First-principles data

Compound  Symmetry  Method  Real permittivity ε′ at 633 nm  Optical dielectric constant (imaginary part, 633 nm)
tetragonal Sn2ZnPtBa  P4/nmm, tetragonal  DFT (r2SCAN)  -3.1  16
monoclinic LaSrBa2Se4  P2/m, monoclinic  r²SCAN+rVV10  2.9  0.50
Ti5As2S  Pbam  DFT (r2SCAN)  -0.34  21
tetragonal Al5CoMg  P4/mmm, tetragonal  DFT (r2SCAN)  -10  35
rhombohedral ZnCuNi2Sc4  R-3m, rhombohedral  DFT (r2SCAN)  1.3  7.0
orthorhombic InZn2PdLa  Imm2, orthorhombic  DFT (r2SCAN)  -4.0  12
orthorhombic Ga2AuCa  Cmcm, orthorhombic  DFT (r2SCAN)  -2.9  20
tetragonal YBa2O4  I4/mmm, tetragonal  DFT (r2SCAN)  0.85  0.16